{"compound": "In₅Bi₃", "space_group": "I4/mcm", "method": "r2SCAN+rVV10", "K0 [GPa]": 48}
{"compound": "luzonite-type InGa3P4", "space_group": "P-43m", "system": "holes", "method": "HSE06 with spin–orbit coupling", "Seebeck coefficient α for a doping density of 1e+18/cm³ at 300 K [μV K⁻¹]": 510, "Seebeck coefficient α for a doping density of 1e+19/cm³ at 300 K [μV K⁻¹]": 317, "Seebeck coefficient α for a doping density of 1e+20/cm³ at 300 K [μV K⁻¹]": 150, "Seebeck coefficient α for a doping density of 1e+21/cm³ at 300 K [μV K⁻¹]": 44}
{"compound": "LiYb4AuO8", "space_group": "Cmmm", "method": "r2SCAN", "occupation n_2p per O atom": 4.9, "occupied O 2p band centre relative to the VBM [eV]": -2.59}
{"compound": "KAgBeF₅", "space_group": "C2/c", "method": "r2SCAN", "CBM effective mass [m0]": 3.30}
{"compound": "Ra₂SrSe₃", "space_group": "P-3m1", "system": "Li substitutional on Sr (LiSr)", "method": "r2SCAN+rVV10 with HSE06 band edges", "remark": "further charges may be stable", "ε(0/−) − Ev [eV]": 0.74, "Ec − ε(0/−) [eV]": 2.22}
{"compound": "thallium(0001) on Hf-terminated strontium hafnate (010) (orthorhombic perovskite structure)", "method": "r2SCAN+rVV10", "interfacial distance [Å]": 2.64}
{"compound": "tetragonal adamantane (C₁₀H₁₆)", "method": "r2SCAN+rVV10", "E_hull [meV/atom]": 47, "energy of cohesion [eV per atom]": 4.55, "mass per unit volume [g/cm3]": 1.24}
{"compound": "VB₄O₇", "space_group": "Cmcm", "system": "at 300 K", "method": "r2SCAN+U", "κL ∥ a (within one 100 nm grain) [W/(m K)]": 14, "intragranular κ_lat along the b axis (grain size 100 nm) [W/(m K)]": 12, "κL along c in a single 100 nm grain [W/(m K)]": 18}